First-principles data

With r²SCAN, we obtain for Cl4 H3 Rb1 [R-3c, no. 167] a mean Bader charge (Rb) of 0.89 e, a mean Bader charge (H) of 0.40 e and a mean Bader charge (Cl) of -0.52 e.

With r2SCAN+rVV10, we obtain for Cs1 K1 Li4 Sb2 [Pmm2, no. 25] a mean Bader charge (Cs) of 0.65 e, a mean Bader charge (K) of 0.77 e, a mean Bader charge (Li) of 0.85 e and a mean Bader charge (Sb) of -2.42 e.